Simulation summary

As measured, Te2Br (Pnma) has a density of 5.8 g/cm³ (single crystal, X-ray density, X-ray diffraction). As measured, Te2Br (phase not stated) has a formation enthalpy of -48.2 kJ/mol (298 K, e.m.f. of galvanic cells).
Q: What does r2SCAN+rVV10 give for monoclinic ditellurium bromide (Te2Br) (Cm)?
A: The energy above hull is 15 meV/atom, the cohesive energy is 2.33 eV/atom, the density is 5.48 g/cm³ and the formation energy with spin-orbit coupling is -0.168 eV/atom.

Q: What does r2SCAN+rVV10 give for orthorhombic Tl3CsPo2 (Immm)?
A: The energy above hull is 19 meV/atom, the cohesive energy is 2.57 eV/atom, the density is 7.88 g/cm³ and the formation energy with spin-orbit coupling is -0.396 eV/atom.

Q: What does r²SCAN give for orthorhombic K5GaO4 (potassium gallium oxide) (Pmmn)?
A: The energy above hull is 56 meV/atom, the cohesive energy is 3.41 eV/atom and the density is 2.81 g/cm³.

Q: What does r²SCAN give for Li2SrGeO4 (P3121)?
A: The energy above hull is 0.0 meV/atom, the cohesive energy is 4.96 eV/atom and the density is 4.14 g/cm³.